DFT results

[r²SCAN+rVV10 with HSE06 band edges] Ag2CdGeTeSe3 in Cm, Cd vacancy, in the growth that favours it most: defect formation energy of the 0 charge state for EF at the valence band edge = 1.09 eV, defect formation energy of the -1 charge state for EF at the valence band edge = 1.39 eV, defect formation energy of the -2 charge state for EF at the valence band edge = 1.70 eV
[r2SCAN meta-GGA] intermetallic Mg4AuSn in R-3m, neutral Au interstitial, 24-atom cell: density of states within about 0.4 eV of the Fermi energy = 0.339 states/eV per atom
[r²SCAN shifted to the HSE06 gap] barium strontium oxide (BaSr2O3) in P-3m1: n⊥c (λ = 589 nm) = 1.90, nc(589 nm) = 1.91
[r²SCAN+U] barium yttrium cobalt oxide (Ba5Y8Co4O21) in I4/m: basal-plane hole effective mass = 15 m₀, hole mass parallel to the c-axis = 1.6 m₀
[MS-PBEl] Ba2MgS2Br2 in I4/mmm, +3.6% biaxial strain in the (001) plane: theoretical energy band gap = 3.19 eV
[r²SCAN+rVV10] intermetallic Ba6NiAg2 in Amm2 (remark: the magnetic order is undecided): magnetization M = 0.08 μ_B/atom
[PBEsol+SOC] Heusler ZrAu2In in Fm-3m (remark: doubtful): average Fermi velocity = 6.863 10⁵ m/s
[r²SCAN+SOC] intermetallic RhPd5 in P4/mmm: spin part of the magnetisation = 0.45 T